Simulation summary

HSE12s predicts that Al4SbBi3 (space group P-43m) has an incompressibility of 49 GPa.
r²SCAN predicts that AlAuY2 (space group Fm-3m) has an incompressibility of 78 GPa.
r²SCAN gives SiO2 (silica) (space group Pnma) an incompressibility of 45 GPa. In experiments on SiO2 (amorphous, fused silica), the bulk modulus is 37 GPa (approximate value).
r²SCAN gives AlHfY (space group P4/nmm) an incompressibility of 71 GPa.
r²SCAN gives Zr2LaF11 (space group Ibam) an incompressibility of 85 GPa.
r²SCAN predicts that ZnNi3Mg2 (space group R-3m) has an incompressibility of 122 GPa.
r²SCAN gives DyIrSi3 (space group I4mm) an incompressibility of 140 GPa.
PBEsol predicts that InAuLaCa (space group F-43m) has an incompressibility of 57 GPa.
r²SCAN gives Rh5Ni2Fe (space group I4/mmm) an incompressibility of 237 GPa.
r²SCAN gives Ti6Ni3La4Ca8N18 (space group C2/m) an incompressibility of 127 GPa.
PBEsol gives Mg2Cd4ZnSe7 (space group R3m) an incompressibility of 52 GPa.
r²SCAN gives AlBa2F7 (space group C2/c) an incompressibility of 54 GPa.
r2SCAN+rVV10 gives Ba2WS5 (space group I4mm) an incompressibility of 40 GPa.
r²SCAN predicts that Cu9SrGe4 (space group I4/mcm) has an incompressibility of 119 GPa.
PET-OMAD-S (machine-learned potential) gives Ta4NbTiC6 (space group C2/m) an incompressibility of 289 GPa.
r²SCAN predicts that Zn2Mg5O7 (space group Pmmn) has an incompressibility of 174 GPa.
PBEsol predicts that InCuPdHf (space group F-43m) has an incompressibility of 152 GPa.
r²SCAN gives IrCaN (space group P42/mmc) an incompressibility of 120 GPa.
r2SCAN+rVV10 predicts that InGe2Te3 (space group Immm) has an incompressibility of 50 GPa.
HSE06+D3(BJ) predicts that 1T-palladium diselenide has an incompressibility of 86 GPa.
r²SCAN predicts that Pd2MgSc (space group Fm-3m) has an incompressibility of 112 GPa.
r2SCAN+U gives MoLaCa2O6 (space group P-1) an incompressibility of 122 GPa.
r²SCAN gives Ga5Ba6N (space group R-3c) an incompressibility of 30 GPa.
r2SCAN+rVV10 gives Cd4TeSe3 (space group Pmm2) an incompressibility of 51 GPa.